First-principles data

## gamma-CuBr
rev-vdW-DF2 results
conventional cell volume: 182.9 Å³
number of atoms in the cell: 8

## Ge2 Ti3 [P4/mbm, no. 127]
PBEsol results
conventional cell volume (Z = 2): 156.4 Å³

## Cl9 Cs3 Rh2 [P6₃/mmc, no. 194]
r2SCAN+rVV10 results
conventional cell volume (Z = 2): 779.8 Å³
volume per atom: 27.85 Å³

## CsLiCrO3 [Cmcm]
PBE+U results
conventional cell volume: 407.5 Å³
number of formula units Z: 4

## thortveitite (Sc₂Si₂O₇)
PET-OMAD-S (machine-learned potential) results
conventional cell volume: 252.5 Å³
number of formula units Z: 2
volume per atom: 11.48 Å³

## Cu8 Ga7 Ni1 O16 [P1, no. 1]
r2SCAN results
conventional cell volume: 373.1 Å³
number of formula units Z: 1

## SiGe2P3 [P-1]
SCAN+rVV10 results
conventional cell volume: 257.3 Å³
number of atoms in the cell: 12

## S2 W1 Zr1 [Pmm2, no. 25]
rev-vdW-DF2 results
conventional cell volume (Z = 1): 64.02 Å³

## Ag1 F4 Mo1 [I4₁md, no. 109]
r2SCAN+U results
conventional cell volume: 366.7 Å³
number of formula units Z: 4

## B9 O1 [C2/m, no. 12]
r2SCAN results
conventional cell volume: 586.4 Å³
number of atoms in the cell: 80

## Li1 Te2 Y1 [I4₁/amd, no. 141]
r2SCAN results
conventional cell volume: 465.7 Å³
number of atoms in the cell: 16

## Al1 O3 Sb1 [P4mm, no. 99]
rev-vdW-DF2 results
conventional cell volume: 57.70 Å³
number of formula units Z: 1
volume per atom: 11.54 Å³